{"compound": "Hg4Zn4Se5S3", "space_group": "P1", "method": "MACE-MPA-0 (machine-learned potential)", "bulk elastic modulus [GPa]": 51}
{"compound": "C8H10", "space_group": "P21/c", "method": "r²SCAN+rVV10", "bulk elastic modulus [GPa]": 10}
{"compound": "KCo2Se2", "space_group": "I4/mmm", "method": "PBEsol", "bulk elastic modulus [GPa]": 49}
{"compound": "Mn6Al2O", "space_group": "P-3m1", "method": "MACE-MPA-0 (machine-learned potential)", "bulk elastic modulus [GPa]": 64}
{"compound": "Rb5V3O10", "space_group": "P41212", "method": "r²SCAN+U", "bulk elastic modulus [GPa]": 31}
{"compound": "Sb2S2Se", "space_group": "R3m", "method": "MACE-MPA-0+D3(BJ) (machine-learned potential)", "bulk elastic modulus [GPa]": 41}
{"compound": "AgAuIn", "space_group": "I4mm", "method": "r2SCAN", "bulk elastic modulus [GPa]": 90}
{"compound": "Co3Cr4(PO4)6", "space_group": "P-1", "method": "r²SCAN+U", "bulk elastic modulus [GPa]": 145}
{"compound": "GaB2NSb2", "space_group": "P3m1", "method": "PBEsol", "bulk elastic modulus [GPa]": 103}
{"compound": "InSbO4", "space_group": "P2/c", "method": "r2SCAN", "bulk elastic modulus [GPa]": 179}
{"compound": "WAg5Zn4", "space_group": "P4/mmm", "method": "PET-OMat-S (machine-learned potential)", "bulk elastic modulus [GPa]": 99}
{"compound": "Sc2In2S", "space_group": "R-3m", "method": "HSE06", "bulk elastic modulus [GPa]": 69}
{"compound": "HgGa4P4Se", "space_group": "R3m", "method": "PBEsol", "bulk elastic modulus [GPa]": 77}
{"compound": "ferroelectric LiNbO3", "method": "vdW-DF-cx", "bulk elastic modulus [GPa]": 116, "expt.": "bulk modulus = 114.9 GPa (trigonal, single crystal, 293 K, Hill average of single-crystal constants, adiabatic, resonance)"}
{"compound": "La2PdCuGe2", "space_group": "P-6m2", "method": "HSE06", "bulk elastic modulus [GPa]": 84}
{"compound": "Nb7Au", "space_group": "P4/mmm", "method": "r2SCAN", "bulk elastic modulus [GPa]": 182}
{"compound": "Mg2NiPdAs2", "space_group": "Ibam", "method": "r2SCAN", "bulk elastic modulus [GPa]": 94}
{"compound": "YCo4", "space_group": "I4/mmm", "method": "r2SCAN", "bulk elastic modulus [GPa]": 134}
{"compound": "WCu2In", "space_group": "P4/mmm", "method": "HSE06", "bulk elastic modulus [GPa]": 154}
{"compound": "ScCo2Sn", "space_group": "P4/mmm", "method": "r2SCAN", "bulk elastic modulus [GPa]": 130}
{"compound": "PtIrTe4", "space_group": "P2/m", "method": "r²SCAN+rVV10", "bulk elastic modulus [GPa]": 61}
{"compound": "LiYFeH6", "space_group": "F-43m", "method": "r2SCAN", "bulk elastic modulus [GPa]": 77}
{"compound": "Sr5Si4", "space_group": "C2/m", "method": "r2SCAN", "bulk elastic modulus [GPa]": 38}
{"compound": "Ca3HgTe3Se", "space_group": "Pm-3m", "method": "r²SCAN+rVV10", "bulk elastic modulus [GPa]": 47}
{"compound": "NbFe4Pt5", "space_group": "P4/mmm", "method": "PBEsol", "bulk elastic modulus [GPa]": 232}
{"compound": "LuScRh2", "space_group": "Fm-3m", "method": "r2SCAN", "bulk elastic modulus [GPa]": 142}
{"compound": "TiN", "space_group": "Pm-3m", "method": "PBEsol", "bulk elastic modulus [GPa]": 222, "expt.": "TiN (rock-salt, Fm-3m): bulk modulus = 318 GPa"}
{"compound": "MoRh2Pt6", "space_group": "P-31m", "method": "r2SCAN", "bulk elastic modulus [GPa]": 277}
{"compound": "Pt2NiIn", "space_group": "I4/mmm", "method": "r2SCAN", "bulk elastic modulus [GPa]": 194}
{"compound": "Co3Ru", "space_group": "Fm-3m", "method": "r2SCAN", "bulk elastic modulus [GPa]": 221}
{"compound": "LaSc(BH4)6", "space_group": "Fm-3", "method": "r2SCAN", "bulk elastic modulus [GPa]": 31}
{"compound": "Ti4NiRh3", "space_group": "P4/mmm", "method": "r2SCAN", "bulk elastic modulus [GPa]": 198}